DFT results

With r2SCAN meta-GGA, we obtain for hexagonal Zn3RuSc10 (P63/mmc, no. 194) a field gradient Vzz (Ru) of 13.9 ×10²¹ V/m², a field gradient's asymmetry (Ru) of 0.00, a quadrupole coupling size (Ru) of 154 MHz, a highest NQR line (Ru) of 46.3 MHz, a field gradient Vzz (Zn) of -2.69 ×10²¹ V/m² and a field gradient's asymmetry (Zn) of 0.38.

With r²SCAN+U, we obtain for orthorhombic Co4HoBaO7 (Cmc21, no. 36) a field gradient Vzz (Ba) of -12.3 ×10²¹ V/m², a field gradient's asymmetry (Ba) of 0.59, a quadrupole coupling size (Ba) of 70.3 MHz and a highest NQR line (Ba) of 37.2 MHz.

With r2SCAN meta-GGA, we obtain for orthorhombic SnIn2Pt2IrY3 (Amm2, no. 38) a field gradient Vzz (In) of -2.11 ×10²¹ V/m², a field gradient's asymmetry (In) of 0.66, a quadrupole coupling size (In) of 39.4 MHz, a highest NQR line (In) of 6.32 MHz and a field gradient Vzz (Sn) of -2.02 ×10²¹ V/m².

Calculations on monoclinic HgBiYO4 (C2/m, no. 12) with r2SCAN meta-GGA yield a field gradient Vzz (Y) of 2.52 ×10²¹ V/m², a field gradient's asymmetry (Y) of 0.96, a field gradient Vzz (Bi) of 16.5 ×10²¹ V/m², a field gradient's asymmetry (Bi) of 0.28, a quadrupole coupling size (Bi) of 168 MHz and a highest NQR line (Bi) of 27.8 MHz.